Crystal & Space group & System & Functional & Remark & Result & experimental value \\
\hline
Al3NiSc3Si2 & P-62m & - & DFT (PBEsol) & - & electrical resistivity at 300 K 29.2 uOhm cm & - \\
Y3IrPd2Al3 & P-62m & - & DFT (r2SCAN) & - & DOS(E_F) 0.53 per eV per atom & - \\
magnesium orthogermanate & Fd-3m & under 9 GPa & GLLB-SC & - & calculated band gap 6.48 eV & Mg2GeO4 (spinel, Fd-3m): optical gap 5.1 eV (film, spectroscopic ellipsometry) \\
glassy H35Si30N25O10 (mass density 2.206 g cm⁻³) & - & - & DFT (r2SCAN) & a learned potential made the glass & ε_s 5.63 & - \\
InSe3 & P1 & N on Se's site, site 1a at 0.98 0.73 0.35 & hybrid DFT (HSE06) & - & (0/+1) donor level above the valence band 0.30 eV; donor ionization energy (0/+1) 1.11 eV; acceptor ionization energy (-1/0) 0.80 eV; (-1/0) acceptor level below the conduction band 0.61 eV & - \\
I6Li2Te & R-3 & nanosheet, 2 ML & PBEsol+D3(BJ) & - & calculated minimum direct band gap 2.200 eV & - \\
Al3Ba3Ga3O12SrTe & P1 & - & Boltzmann equation in the hybrid HSE06 & - & κ_C/(κ_P + κ_C) at 300 K (phonon BTE, HSE06) 27.82 %; HSE06 Boltzmann-transport lattice thermal conductivity anisotropy (highest/lowest direction) at 300 K 1.17; LTC in the most thermally resistive direction at 300 K from the phonon Boltzmann equation at the HSE06 level 1.17 W m-1 K-1; mean relative phonon linewidth at 300 K (HSE06) 3.8 %; average lattice thermal conductivity at 300 K from the Boltzmann transport equation (HSE06) 1.26 W m-1 K-1 & - \\
B2NaO6Rb3 & P-3m1 & - & DFT (r2SCAN) & - & nearest-neighbour bond length d(B–O) 1.36 angstrom; nearest-neighbour bond length d(Na–O) 2.51 angstrom; nearest-neighbour bond length d(Rb–O) 2.85 angstrom & - \\
glassy Ge44Sb20Se36 & - & - & r2SCAN with HSE06's shift & a learned potential made the glass & real part of the refractive index at 1550 nm 4.104 & - \\
GaMo3Ti4 & Pmmm & - & DFT (r2SCAN) & - & 400–700 nm absorption cross section per volume of a sphere in water in the small-particle limit 12 μm²/μm³; 700–1350 nm absorption cross section per volume of a sphere in water in the small-particle limit 4.4 μm²/μm³ & - \\
Ag2Ru5 & I4/mmm & at the lattice parameters of Ag2Cu5 & hybrid DFT (HSE06) & - & calculated band gap 0.00 eV & - \\
C10H10F6O & P-1 & - & r2SCAN+rVV10 & - & number of electrons in occupied 2p states per C atom 2.6; centre of gravity of the occupied C 2p states with respect to the top of the valence band -4.90 eV; number of electrons in occupied 1s states per H atom 0.7; centre of gravity of the occupied H 1s states with respect to the top of the valence band -4.44 eV; number of electrons in occupied 2p states per O atom 4.6; centre of gravity of the occupied O 2p states with respect to the top of the valence band -3.11 eV & - \\
glassy As16Ge11Te73 & - & - & r2SCAN+rVV10 & a learned potential made the glass; this method failed its lab check; its conductivities tend to be low & diffuson thermal conductivity (Allen-Feldman) at 300 K 0.130 W m-1 K-1; thermal diffusivity κ/(ρc) at 300 K 0.111 mm²/s & - \\
GaMn2Ti & Fm-3m & under biaxial strain of +2.4% in the (001) plane & DFT-LDA & - & density of electronic states g(E) within roughly 0.2 eV on either side of the Fermi level 0.620 states/eV per atom; average Fermi velocity 1.922 10⁵ m/s; spin polarization near the Fermi level -79.11 %; largest local spin magnetic moment μ_spin 1.618 Bohr magnetons; strain energy E_s 11.27 meV per atom; average in-plane stress (tensile positive) 6.547 GPa & - \\
Al2Co2HfIr2Mn & P-4m2 & - & DFT (r2SCAN) & - & modulus of rigidity 99.9 GPa; Young's modulus E 257 GPa; transverse contraction ratio 0.29; calculated density 11.9 g/cm^3; modulus of hydrostatic compression 201 GPa; universal anisotropy index (5G_V/G_R + K_V/K_R − 6) 0.57 & - \\
AuCaF6 & P-1 & - & DFT (r2SCAN) & - & hole effective mass along [111] 0.90 m_e; effective mass of holes in a direction inclined at 10° to [11−1] 35 m_e & - \\
AlGaN2 & P3m1 & ordering with P3m1 symmetry, 50% of pairs unlike & PET-OMAD-S (machine-learned potential) & - & volume per atom 10.9 A^3/atom & - \\
AlCu4Zn3 & I4/mmm & - & DFT (r2SCAN) & metallic, and in good metals electrons carry most of the heat & ratio of bulk to shear moduli (K/G) 2.86; longitudinal speed of sound 5.02 km s⁻¹; transverse acoustic velocity 2.45 km s⁻¹; average sound velocity 2.75 km s⁻¹; θ_D 353 K; minimum lattice thermal conductivity κ_min 1.0 W m-1 K-1 & - \\
BaF4Pb & P4/mmm & - & DFT (r2SCAN) & - & magnetic moment 0.00 μB per atom & - \\
HgMgS2 & R3m & - & DFT (r2SCAN) & - & highest LO frequency of the IR-active modes 381 1/cm & - \\
tetragonal bismuth oxytelluride (103) on cubic lead selenide (110) & - & - & r2SCAN+rVV10 & - & work of separation W_sep 0.616 J/m²; shortest distance across the interface 2.36 angstrom; interface dipole -0.163 eV & - \\
CuRhF5 & C2/c & - & r2SCAN+rVV10 & - & ratio of bulk to shear moduli (K/G) 2.06; longitudinal speed of sound 3.45 km s⁻¹; transverse acoustic velocity 1.87 km s⁻¹; average sound velocity 2.09 km s⁻¹; θ_D 269 K; minimum lattice thermal conductivity κ_min 0.75 W m-1 K-1 & - \\
As2Ca2Mn & Cmc2_1 & - & r2SCAN and PBEsol+U & - & clamped-ion dielectric permittivity ε(∞) 9.67; phonon contribution to the static permittivity 6.28; refractive index 3.11; optical birefringence 0.063; sub-gap reflectivity R 0.263; optical polarizability 21.7 Å³ per formula unit & - \\
Ca2PtScO6 & P21/c & - & DFT (r2SCAN) & - & electric field gradient (EFG) V_zz at calcium nuclei -2.28 ×10²¹ V/m²; η of the EFG at Ca 0.06; modulus of the calcium nuclear quadrupole coupling e²Qq/h 2.25 MHz; highest nuclear quadrupole resonance frequency of calcium 0.482 MHz; electric field gradient (EFG) V_zz at scandium nuclei -0.69 ×10²¹ V/m²; η of the EFG at Sc 0.78 & - \\
copper pyrovanadate & C2/m & - & r2SCAN+U & - & mean Cu spin moment together with the spin it induces in its surroundings 1 Bohr magnetons & - \\
K3La3O8Pu & R-3m & - & DFT (r2SCAN) & - & magnetic moment 0.27 μB per atom & - \\
chalcopyrite BCuS2 & - & - & DFT (r2SCAN) & - & largest principal value of the r2SCAN BTE lattice thermal conductivity tensor at 300 K 12.80 W m-1 K-1 & - \\
Ca4N4Sn & P-1 & - & hybrid DFT (HSE06) & - & calculated band gap 2.21 eV & - \\
CrInTe4 & C2/m & - & r2SCAN+rVV10 & - & DOS(E_F) 0.54 per eV per atom & - \\
CuMgCr4Se8 & F-43m & at 600 K & DFT (r2SCAN) & - & ω at 50% κ_ph accumulation (100 nm grains) 51 1/cm; ω at 90% κ_ph accumulation (100 nm grains) 107 1/cm & - \\
YMgNi2Ge2 & P-3m1 & - & DFT (r2SCAN) & - & number of electrons in occupied 4p states per Ge atom 3.5; centroid of the occupied Ge 4p PDOS (E_F = 0) -3.25 eV & - \\
AgK2Se4Ta & Fddd & - & r2SCAN+rVV10 & - & heat of formation -1.05 eV atom⁻¹ & - \\